Computed values

crystal  space group  method  remark  result
Er2RhIrGa4  Amm2, #38  r2SCAN  -  unit cell volume (Z = 2) 284.0 Å³
KGaF4  P4/mmm  HSE06  doubtful: two programs disagree under PBEsol  unit cell volume (Z = 1) 92.24 Å³
LiNbOsPb  F-43m, #216  HSE06  -  unit cell volume (Z = 4) 260.1 Å³
ordered Si0.5Sn0.25Ge0.25  P-4m2, #115  LDA  -  unit cell volume (4 atoms) 95.06 Å³
La2Au4AgSn3  P-4m2, #115  PBEsol  -  unit cell volume (Z = 1) 231.5 Å³
SnGeAsP  P3m1  r2SCAN+rVV10  -  unit cell volume (4 atoms) 95.00 Å³
NaLuS2  R-3m, #166  vdW-DF-cx  -  unit cell volume (hexagonal axes, 12 atoms) 256.6 Å³
AgInBi  Immm, #71  r2SCAN  -  unit cell volume (12 atoms) 300.1 Å³
Ge2SbScTe5  P3m1, #156  rev-vdW-DF2  -  unit cell volume (9 atoms) 262.2 Å³
Cd2Ta2O7  Fd-3m  PBEsol  -  unit cell volume 1118 Å³; number of atoms in the cell 88
B2 ErAu  -  r2SCAN  -  unit cell volume 44.26 Å³; number of atoms in the cell 2; volume per atom 22.13 Å³
hexagonal CrSi2  -  r2SCAN+rVV10  -  unit cell volume 103.8 Å³; number of formula units Z 3
LaSn2BiO6  R-3  r2SCAN  -  unit cell volume (hexagonal axes, 30 atoms) 500.3 Å³; volume per atom 16.68 Å³
TaW2Mo2C5  P-6m2, #187  PET-OMat-S (machine-learned potential)  -  unit cell volume 213.9 Å³; number of formula units Z 2
CaCo2N2  I4/mcm, #140  r2SCAN+rVV10  -  unit cell volume (20 atoms) 269.9 Å³
LiCuUS4  Imm2, #44  r2SCAN  -  unit cell volume (Z = 4) 582.4 Å³
Zn2Ga2O5  P63/mmc, #194  SevenNet-0 (machine-learned potential)  -  unit cell volume 204.9 Å³; number of formula units Z 2
CsCl-type LaZn  Pm-3m, #221  PBE  -  unit cell volume 53.30 Å³; number of atoms in the cell 2
La2Ir2GeAs  Imm2  r2SCAN  -  unit cell volume (Z = 2) 268.8 Å³
RaRh2Ge2  I4/mmm, #139  r2SCAN  -  unit cell volume 225.1 Å³; number of atoms in the cell 10
GaAl5Sb6  Cm, #8  PBEsol  -  unit cell volume 701.3 Å³; number of atoms in the cell 24
Ti2SiAsTe2  P-4m2, #115  LDA  -  unit cell volume (Z = 1) 119.4 Å³
Ba2Mg6Ge3  P-62m  PBEsol  -  unit cell volume 281.9 Å³; number of atoms in the cell 11; volume per atom 25.63 Å³
Ba2ThZrO6  Fm-3m  HSE06  -  unit cell volume 669.2 Å³; number of formula units Z 4
BaNi2V2O8  R-3  PBEsol  -  unit cell volume (hexagonal axes, Z = 3) 477.5 Å³
BeAsP  Pna21  PET-OMAD-S (machine-learned potential)  -  unit cell volume (12 atoms) 212.9 Å³; volume per atom 17.74 Å³
BeCd3Te4  P-43m, #215  BEEF-vdW  -  unit cell volume (8 atoms) 264.8 Å³
BaRu2AsP  I4mm, #107  r2SCAN  -  unit cell volume 206.9 Å³; number of atoms in the cell 10; volume per atom 20.69 Å³
Hf3Fe  Cmcm, #63  LDA  -  unit cell volume (Z = 4) 285.1 Å³; volume per atom 17.82 Å³
ZrRuCuZn  Pmmm, #47  r2SCAN  -  unit cell volume 60.19 Å³; number of atoms in the cell 4
CSi5  I-4m2, #119  PBEsol  -  unit cell volume (Z = 2) 196.0 Å³; volume per atom 16.33 Å³
Cu2Hg2SiSe5  C2221, #20  r2SCAN+rVV10  -  unit cell volume 924.0 Å³; number of atoms in the cell 40; volume per atom 23.10 Å³